triclinic silver hafnium iridium oxide (Ag₂HfIrO₅) (P1) was studied in r²SCAN, where its unit cell volume (Z = 8) equals 928.1 Å³. Within PET-MAD-S 1.6 (machine-learned potential), trigonal beryllium zinc telluride (BeZn₅Te₆) (P3m1) is found to have a unit cell volume (Z = 1) of 331.0 Å³. Mn6O (P-31m) was studied in PBEsol, where its unit cell volume equals 68.72 Å³ and its number of formula units Z equals 1. cubic lithium copper silicide (LiCu₂Si) (Fm-3m) was studied in r²SCAN, where its unit cell volume equals 185.2 Å³ and its number of formula units Z equals 4. cubic ordered Ba₀.₅Sr₀.₅TiO₃ (Fm-3m) was studied in PBE+U, where its unit cell volume (40 atoms) equals 511.8 Å³. triclinic PtSi₂O₆ (P-1) was studied in r²SCAN, where its unit cell volume equals 736.0 Å³ and its number of atoms in the cell equals 54. TiMoN2 (P63/mmc) was studied in r²SCAN, where its unit cell volume equals 78.83 Å³, its number of formula units Z equals 2 and its volume per atom equals 9.853 Å³. Within PBEsol, hexagonal scandium aluminum boride (ScAl₃B₈) (P6/mmm) is found to have a unit cell volume (12 atoms) of 104.6 Å³. Within r²SCAN, tetragonal Cu-In-Sn compound CuInSn (P4₂/mmc) is found to have a unit cell volume (Z = 2) of 128.1 Å³. Within r²SCAN, tetragonal chromium tungsten antimonide (Cr₃WSb₈) (P422) is found to have a unit cell volume (Z = 1) of 262.2 Å³. Within r²SCAN, orthorhombic Ta-W-Au compound Ta₂WAu (Cmme) is found to have a unit cell volume of 275.8 Å³ and a number of formula units Z of 4. tetragonal ordered YAs₀.₅P₀.₅ (P4/mmm) was studied in PBEsol, where its unit cell volume equals 91.50 Å³ and its number of atoms in the cell equals 4. cubic calcium gold antimonide (CaAuSb) (F-43m) was studied in HSE06, where its unit cell volume equals 309.8 Å³ and its number of formula units Z equals 4. Within PBEsol, rutile GeO2 (P42/mnm) is found to have a unit cell volume (6 atoms) of 56.55 Å³. hexagonal Ho-Y-Ni-Zn compound Ho₂YNi₉Zn₆ (P6/mmm) was studied in PBE, where its unit cell volume equals 265.5 Å³, its number of atoms in the cell equals 18 and its volume per atom equals 14.75 Å³. cubic Mg-Zn compound Mg₂Zn₁₁ (Pm-3) was studied in r²SCAN, where its unit cell volume equals 592.0 Å³ and its number of atoms in the cell equals 39. Within PET-OMat-S (machine-learned potential), wurtzite BP (P63mc) is found to have a unit cell volume (Z = 2) of 47.09 Å³. Within PET-OMAD-S+D3(BJ) (machine-learned potential), monoclinic ordered In₀.₅Ga₀.₅S₀.₂₅Se₀.₇₅ (Cm) is found to have a unit cell volume of 388.9 Å³ and a number of atoms in the cell of 16. BaCa2Sb2 (P-3m1) was studied in r2SCAN+rVV10, where its unit cell volume equals 192.5 Å³, its number of formula units Z equals 1 and its volume per atom equals 38.50 Å³. monoclinic sodium zirconium vanadium selenide (Na₃ZrV₂Se₆) (C2/m) was studied in r²SCAN, where its unit cell volume equals 522.2 Å³ and its number of atoms in the cell equals 24. trigonal K₂Co₂Si₂O₇ (P-31m) was studied in PBE+U, where its unit cell volume equals 152.6 Å³ and its number of formula units Z equals 1. L12 scandium trialuminide (Pm-3m) was studied in PW91, where its unit cell volume equals 69.34 Å³ and its number of formula units Z equals 1. monoclinic VTiCN (P2/m) was studied in r²SCAN, where its unit cell volume equals 73.86 Å³ and its number of atoms in the cell equals 8. Within r2SCAN+U, FrFeF6 (R-3m) is found to have a unit cell volume (hexagonal axes, Z = 3) of 435.6 Å³. Within r²SCAN, Mg2CdIr9 (Imm2) is found to have a unit cell volume (Z = 2) of 351.3 Å³. CaYS2 (P63/mmc) was studied in r²SCAN, where its unit cell volume equals 176.7 Å³ and its number of formula units Z equals 2. Within r²SCAN, trigonal Nd₃Ga₅SiO₁₄ (P3) is found to have a unit cell volume (23 atoms) of 285.0 Å³ and a volume per atom of 12.39 Å³. Within MACE-MPA-0 (machine-learned potential), Y2BiTe (R-3m) is found to have a unit cell volume (hexagonal axes) of 367.6 Å³ and a number of atoms in the cell of 12. orthorhombic barium strontium silicide (BaSrSi) (Pnma) was studied in r²SCAN, where its unit cell volume (Z = 4) equals 433.9 Å³. Within r²SCAN, LiCoN (Pnma) is found to have a unit cell volume (Z = 4) of 120.8 Å³ and a volume per atom of 10.07 Å³. monoclinic yttrium tungstate (Y₂W₃O₁₂) (P2₁/c) was studied in r²SCAN, where its unit cell volume equals 891.5 Å³ and its number of atoms in the cell equals 68. Within PBEsol, triclinic CuHg₂InTeS₃ (P1) is found to have a unit cell volume of 199.7 Å³ and a number of formula units Z of 1.